Computed values

According to GGA-PBE, InN has a unit-cell volume (Z = 2) of 64.26 Å³.
At the GGA-PBE level, ordered Ti1.5Hf1.5N4 (space group Imm2, orthorhombic) shows a unit-cell volume (28 atoms) of 343.1 Å³.
At the B1WC level, LiInSb (space group P-3m1, trigonal) shows a unit-cell volume of 161.9 Å³, a number of formula units Z of 2 and a volume per atom of 26.98 Å³.
According to r²SCAN+D3(BJ), Sn5Ge3P8 (space group Cm) has a unit-cell volume of 790.8 Å³, a number of formula units Z of 2 and a volume per atom of 24.71 Å³.
At the SCAN level, SnSi5 (space group P3m1, trigonal) shows a unit-cell volume of 133.0 Å³, a number of formula units Z of 1 and a volume per atom of 22.17 Å³.
At the r²SCAN level, TaNbMoSi6 (space group P2, monoclinic) shows a unit-cell volume (9 atoms) of 126.8 Å³.
At the PET-OMat-S (machine-learned potential) level, Ba3SiBr2 (space group Immm, orthorhombic) shows a unit-cell volume (12 atoms) of 483.3 Å³.
According to r²SCAN, VNi2Pt (space group I-4m2, tetragonal) has a unit-cell volume (8 atoms) of 97.68 Å³.
According to r²SCAN, LaAgPb2 (space group P4/mmm, tetragonal) has a unit-cell volume of 110.4 Å³, a number of atoms in the cell of 4 and a volume per atom of 27.59 Å³.
According to vdW-DF3-opt2, spinel CdCr2O4 (space group Fd-3m) has a unit-cell volume of 637.3 Å³ and a number of formula units Z of 8.
At the r²SCAN level, Zr2MnIr2RhAl2 (space group P-4m2) shows a unit-cell volume of 122.2 Å³ and a number of formula units Z of 1.
According to PET-OMAD-S (machine-learned potential), Au8Ag (space group I4/mmm, tetragonal) has a unit-cell volume of 304.2 Å³ and a number of atoms in the cell of 18.
According to r²SCAN+rVV10, Sn5Se6 (space group C2/m, monoclinic) has a unit-cell volume of 597.7 Å³, a number of formula units Z of 2 and a volume per atom of 27.17 Å³.
At the rVV10 level, KTaO3 (space group Pm-3m) shows a unit-cell volume (Z = 1) of 65.75 Å³ and a volume per atom of 13.15 Å³.
At the r²SCAN level, Nb4Os4SnSb3 (space group P-43m, cubic) shows a unit-cell volume (12 atoms) of 238.9 Å³.
According to r²SCAN, Ba6PdAg2N (space group P2_1/c, monoclinic) has a unit-cell volume (Z = 2) of 740.4 Å³.
At the HSE12 level, ScAg2Ga (space group P4/mmm, tetragonal) shows a unit-cell volume of 75.40 Å³ and a number of atoms in the cell of 4.
According to r²SCAN, Cu10Hg3Zn2Sn5S20 (space group C2, monoclinic) has a unit-cell volume of 1657 Å³, a number of atoms in the cell of 80 and a volume per atom of 20.71 Å³.
At the r²SCAN+rVV10 level, ordered In0.5Ga0.5S (space group P-1, triclinic) shows a unit-cell volume (8 atoms) of 181.3 Å³.
At the PET-OMAD-S (machine-learned potential) level, Cs2Ge2Cl3Br3 (space group P-4m2, tetragonal) shows a unit-cell volume (10 atoms) of 305.7 Å³.
At the r²SCAN+D3(BJ) level, Ta2ReS4Se2 (space group P3m1, trigonal) shows a unit-cell volume (Z = 1) of 181.4 Å³.
At the HSE level, Sm2OS2 (space group P21/c) shows a unit-cell volume (Z = 4) of 410.8 Å³.
At the GGA-PBEsol level, RhCo (space group P-6m2, hexagonal) shows a unit-cell volume of 24.60 Å³ and a number of formula units Z of 1.
At the PBE+D3(BJ) level, WSn3S8 (space group Imm2, orthorhombic) shows a unit-cell volume of 509.6 Å³ and a number of formula units Z of 2.